C13H16Cl3NO7 (P-1) was studied in r2SCAN+rVV10, where its energy above the ground-state hull equals 245 meV per atom, its crystal binding energy relative to isolated atoms equals 4.61 eV/atom and its theoretical density equals 1.68 g/cm^3.
Mn2(SO4)(OH)2 (C2/c) was studied in r2SCAN+U, where its energy above the ground-state hull equals 0.0 meV per atom and its theoretical density equals 3.40 g/cm^3.
PtSeS (C2/m) was studied in r2SCAN+rVV10, where its energy above the ground-state hull equals 15 meV per atom, its crystal binding energy relative to isolated atoms equals 4.40 eV/atom, its theoretical density equals 7.93 g/cm^3 and its energy of formation including the spin-orbit interaction equals -0.427 eV/atom.
Rb3As2Br6Cl3 (P-3m1) was studied in r2SCAN+rVV10, where its energy above the ground-state hull equals 2 meV per atom, its crystal binding energy relative to isolated atoms equals 2.84 eV/atom and its theoretical density equals 3.86 g/cm^3.
Within r2SCAN, Cs3KTe2O8 (P-3m1) is found to have an energy above the ground-state hull of 0.0 meV per atom, a crystal binding energy relative to isolated atoms of 3.69 eV/atom, a theoretical density of 4.35 g/cm^3 and an energy of formation including the spin-orbit interaction of -1.529 eV/atom.
Within r2SCAN+rVV10, KLi2CeSb2 (P-3m1) is found to have an energy above the ground-state hull of 0.0 meV per atom, a crystal binding energy relative to isolated atoms of 3.28 eV/atom, a theoretical density of 4.26 g/cm^3 and an energy of formation including the spin-orbit interaction of -0.931 eV/atom.
PN2H (P2/c) was studied in r2SCAN, where its energy above the ground-state hull equals 9 meV per atom, its crystal binding energy relative to isolated atoms equals 4.29 eV/atom and its theoretical density equals 2.67 g/cm^3.
TbBr2Cl (C2/m) was studied in r2SCAN+rVV10 (remark: 4f levels left out), where its energy above the ground-state hull equals 31 meV per atom and its theoretical density equals 4.37 g/cm^3.
Within r2SCAN, Ba2AgO3 (Immm) is found to have an energy above the ground-state hull of 0.0 meV per atom, a crystal binding energy relative to isolated atoms of 4.62 eV/atom and a theoretical density of 6.55 g/cm^3.
Within r2SCAN, Zr3Ni3Sb4 (I-43d) is found to have an energy above the ground-state hull of 16 meV per atom, a crystal binding energy relative to isolated atoms of 4.84 eV/atom, a theoretical density of 8.28 g/cm^3 and an energy of formation including the spin-orbit interaction of -0.714 eV/atom.
Within r2SCAN, Cd3(SeO3)2Cl2 (C2/m) is found to have an energy above the ground-state hull of 23 meV per atom, a crystal binding energy relative to isolated atoms of 3.30 eV/atom and a theoretical density of 4.86 g/cm^3.
Cs2KTlAs2 (Ibam) was studied in r2SCAN+rVV10, where its energy above the ground-state hull equals 0.0 meV per atom, its crystal binding energy relative to isolated atoms equals 2.35 eV/atom, its theoretical density equals 4.98 g/cm^3 and its energy of formation including the spin-orbit interaction equals -0.525 eV/atom.
Within r2SCAN+U, TaMoO5 (C2/c) is found to have an energy above the ground-state hull of 58 meV per atom, a theoretical density of 6.98 g/cm^3 and an energy of formation including the spin-orbit interaction of -2.530 eV/atom.
Sr2S (P4/nmm) was studied in r2SCAN+rVV10, where its energy above the ground-state hull equals 76 meV per atom, its crystal binding energy relative to isolated atoms equals 3.91 eV/atom and its theoretical density equals 3.16 g/cm^3.
PaI2Br (Imm2) was studied in r2SCAN+rVV10, where its energy above the ground-state hull equals 37 meV per atom, its crystal binding energy relative to isolated atoms equals 4.07 eV/atom, its theoretical density equals 6.25 g/cm^3 and its energy of formation including the spin-orbit interaction equals -1.181 eV/atom.
SrCoF5 (C2/c) was studied in r2SCAN+U, where its energy above the ground-state hull equals 0.0 meV per atom and its theoretical density equals 3.63 g/cm^3.
Mg4SnN4 (P-1) was studied in r2SCAN, where its energy above the ground-state hull equals 61 meV per atom, its crystal binding energy relative to isolated atoms equals 3.92 eV/atom, its theoretical density equals 3.98 g/cm^3 and its energy of formation including the spin-orbit interaction equals -0.672 eV/atom.
Within r2SCAN+U, Mn2CrO4 (C2/c) is found to have an energy above the ground-state hull of 7 meV per atom and a theoretical density of 4.88 g/cm^3.
CsLiPuCl5 (C2/c) was studied in r2SCAN+U, where its energy above the ground-state hull equals 28 meV per atom and its theoretical density equals 3.45 g/cm^3.
Within r2SCAN+rVV10, PdHfSe2 (P2_1/c) is found to have an energy above the ground-state hull of 170 meV per atom, a crystal binding energy relative to isolated atoms of 5.15 eV/atom, a theoretical density of 7.93 g/cm^3 and an energy of formation including the spin-orbit interaction of -1.014 eV/atom.
C9H6O3OsTe (P2_1/c) was studied in r2SCAN+rVV10, where its energy above the ground-state hull equals 263 meV per atom, its crystal binding energy relative to isolated atoms equals 5.38 eV/atom, its theoretical density equals 3.10 g/cm^3 and its energy of formation including the spin-orbit interaction equals -0.225 eV/atom.
Within r2SCAN+rVV10, K2P3 (Fmmm) is found to have an energy above the ground-state hull of 0.0 meV per atom, a crystal binding energy relative to isolated atoms of 3.06 eV/atom and a theoretical density of 2.03 g/cm^3.
Within r2SCAN, NaUO2(AsO4) (P-1) is found to have an energy above the ground-state hull of 0.0 meV per atom, a crystal binding energy relative to isolated atoms of 5.35 eV/atom, a theoretical density of 4.99 g/cm^3 and an energy of formation including the spin-orbit interaction of -2.420 eV/atom.
Within r2SCAN+rVV10, CsTlWS4 (P21/m) is found to have an energy above the ground-state hull of 0.0 meV per atom, a crystal binding energy relative to isolated atoms of 4.31 eV/atom, a theoretical density of 5.09 g/cm^3 and an energy of formation including the spin-orbit interaction of -0.877 eV/atom.